NbTaMgBa3O9 in P3m1, No. 156
functional: DFT-r2SCAN
static εr: 32.0

ZrCdCs2O4 in I-4, No. 82
functional: r²SCAN+D3(BJ)
static εr: 11.3

RhLaSbO6 in P312, No. 149
functional: PBEsol+U
static εr: 16.3

orthorhombic β-NaVO5P
functional: r²SCAN+U and HSE06
static εr: 8.6

GaKH4 in Pnma, No. 62
functional: DFT-r2SCAN
static εr: 6.7

Na2PdO3 in C2/m
functional: DFT-r2SCAN
static εr: 10.4

Ag2MgGeS4 in Pmn21
functional: DFT-r2SCAN
static εr: 8.0

K3AsP2 in C2/c, No. 15
functional: DFT-PBEsol
remark: doubtful
static εr: 14.5

Al3Na4Ge3O12Br sodalite
functional: DFT-r2SCAN
static εr: 5.1

AgMgF6 in P-1
functional: r²SCAN and HSE06
static εr: 6.3

V3CaO8 in C2/m, No. 12
functional: PBEsol+U
static εr: 19.0

AgBSe2 in C2/m, No. 12
functional: r²SCAN and r²SCAN+rVV10
static εr: 10.7

K2PbCuN6O12 in Fmmm, No. 69
functional: r²SCAN and HSE06
static εr: 10.6

Li2O2 in P-6m2, No. 187
functional: DFT-r2SCAN
static εr: 9.4

Au5Cs7O2 in Immm, No. 71
functional: DFT-r2SCAN
static εr: 9.8

Y15LaO24 in C2, No. 5
functional: DFT-r2SCAN
static εr: 13.1

InSrAsO in P6_3mc, No. 186
functional: DFT-r2SCAN
static εr: 13.0

KNaNb2O6 in Pm, -0.75% biaxial strain in the (001) plane
functional: DFT-r2SCAN
static εr: 62.7
experiment: unstrained K0.5Na0.5NbO3 (alloy, Amm2): static permittivity 419 (ceramic, at 1 kHz, 99.4% dense)

GaNaO2 in I-42d, No. 122
functional: DFT-r2SCAN
static εr: 7.1

YAl3N4 in P63mc
functional: DFT-r2SCAN
static εr: 10.4

Cu3CsO2 in P-3m1, No. 164
functional: DFT-r2SCAN
static εr: 8.0

MgAs2O6 in C2/m, No. 12
functional: DFT-PBEsol
static εr: 19.4

SrO2 in Cmcm, +2.25% uniaxial strain along [001], other dimensions held
functional: DFT-PBEsol
static εr: 7.7

Rb2TiI6O18 in R-3, No. 148
functional: DFT-r2SCAN
static εr: 17.7